[PBEsol] RhPd (space group #164): calculated bandgap energy = 0.0 eV
[r2SCAN+rVV10] Ba5OSe4 (space group #79): principal component of the electric field gradient at the oxygen site = -1.11 ×10²¹ V/m², quadrupole asymmetry parameter for oxygen = 0.00, size of the O NMR quadrupolar coupling CQ = 0.688 MHz, highest NQR transition frequency for O = 0.206 MHz, principal component of the electric field gradient at the selenium site = -2.77 ×10²¹ V/m², quadrupole asymmetry parameter for selenium = 0.22
[r²SCAN] a-Al2O3–Au3Ir interface (remark: a learned potential made the glass): metal work function after separation from the dielectric = 5.11 eV, unrelaxed Wad = 0.463 J m⁻²
[HSE06] Sr2Al2GeO7 (space group #4): calculated bandgap energy = 5.4 eV
[PBEsol] GeSi3(001) slab (space group #59), 16.4-Å-thick slab passivated with hydrogen: calculated lowest direct band-gap energy E_dir = 0.772 eV
[r²SCAN] Ni7Rh2Cu (space group P-1): net spin moment = 0.7 μ_B/atom
[r²SCAN] KHg(SO4)2 (space group #147): total spin magnetic moment with spin-orbit coupling = 0.99 μB per formula unit
[r²SCAN] SbB3O6 (space group #5): average volume per atom = 11 Å³/atom
[PET-MAD-S 1.6 (machine-learned potential)] Sc5GeTe4 (space group I4/m), +4.5% shear strain between [100] and [001]: strain energy Es = 4.060 meV per atom, stress in shear = 1.182 GPa
[r²SCAN] YPa3N6 (space group Ia-3), neutral N vacancy, N-rich: energy of formation = 3.6 eV
[r²SCAN] Ag2Ga3Sn (space group #63): maximum ρλ over the transport axes = 16.5 ×10⁻¹⁶ Ω m²
[r²SCAN] Cs2W(O2)4 (space group #14): average Bader volume per Cs atom = 35.9 Å3, average Bader volume per W atom = 8.5 Å3, average Bader volume per O atom = 14.9 Å3
[HSE06] Hf2N2S (space group #164), vacant S site (remark: further charges may be stable): trap level Et − Ev (2+/+) = 1.28 eV, trap depth Ec − Et (2+/+) = 0.49 eV, trap level Et − Ev (+/0) = 1.61 eV, trap depth Ec − Et (+/0) = 0.16 eV
[r2SCAN+rVV10] Ba2InSnS5 (space group Cmc21): Drude plasma energy ħΩ_p = 2.31 eV, root-mean-square Fermi velocity = 6.93 ×10⁵ m/s, λ × ρ0 = 66.7 ×10⁻¹⁶ Ω m², lowest plasma frequency ωp = 0.83 eV, largest principal value of ωp = 3.71 eV, figure of merit ρλ along the optimal transport axis = 28.2 ×10⁻¹⁶ Ω m²
[r2SCAN+SOC] RbLiSeF6 (space group P312): valence-band spin splitting Δv = 1 meV, CB spin splitting = 5 meV, spin-splitting coefficient α for conduction electrons = 0.09 eV Å
[r²SCAN] VFeCoIr (space group #47): average Bader volume per V atom = 9.2 Å3, average Bader volume per Fe atom = 10.9 Å3, average Bader volume per Co atom = 11.5 Å3, average Bader volume per Ir atom = 18.4 Å3